Computed values

* Fm-3m NbN(100) on Pm-3m SrTiO3(100): r2SCAN+rVV10 (remark: this method failed a lab check: work of separation) work of separation 1.60 J/m²
* PdRh2Mg3 [Cmmm, #65]: DFT-r2SCAN plasma frequency 5.80 eV, rms Fermi velocity 7.12 ×10⁵ m/s, resistivity times mean free path 11.1 ×10⁻¹⁶ Ω m², lowest plasma frequency 5.59 eV, highest plasma frequency 5.98 eV, resistivity times mean free path along best axis 10.6 ×10⁻¹⁶ Ω m²
* Cu3IrZr4 [R-3m, #166]: DFT-r2SCAN resistivity times mean free path along worst axis 15.8 ×10⁻¹⁶ Ω m²
* perovskite CrInO3: r2SCAN+U (remark: without LO-TO splitting) top optical phonon 690 cm-1
* Cu2La2O5 [P42/m, #84]: DFT-r2SCAN mean on site force constant (La) 193 N/m, mean on site force constant (Cu) 201 N/m, mean on site force constant (O) 143 N/m
* ZnCa2Sb2 [Cmc21, #36]: HSE06+SOC undoped Seebeck coefficient (600 K) -60 μV/K, undoped Seebeck coefficient (900 K) -59 μV/K
* C19H13Br2N3O2 [C2/c, #15]: r2SCAN+rVV10 energy of formation -0.09 eV/atom
* Cs3BP2 [C2/c, #15], electron carriers: HSE06+SOC Seebeck coefficient at 600 K (doping 1e+18 per cm³) -630 μV/K, Seebeck coefficient at 600 K (doping 1e+19 per cm³) -432 μV/K, Seebeck coefficient at 600 K (doping 1e+20 per cm³) -240 μV/K, Seebeck coefficient at 600 K (doping 1e+21 per cm³) -78 μV/K
* LaPdP [P63/mmc]: PET-OMat-S (machine-learned potential) lowest optical phonon at the zone centre (negative if imaginary) 62.76 cm⁻¹
* CuPdFe [C2/m, #12]: DFT-r2SCAN shear modulus 58.4 GPa, Young's modulus 157 GPa, Poisson ratio 0.35, density 9.64 g/cm³, hydrostatic bulk modulus 172 GPa, universal anisotropy index 1.7
* MnCrSrP2 [I-4m2, #119]: DFT-r2SCAN log moment slope with log volume 0.50, hydrostatic bulk modulus 57.4 GPa
* BaHOI [P63mc, #186], at 1.5 GPa: r2SCAN+D4 lowest optical phonon at the zone centre (negative if imaginary) 20.21 cm⁻¹, mean electronic relative permittivity 3.306, long-wavelength refractive index (mean over directions) 1.818, birefringence (extraordinary less ordinary index) 0.025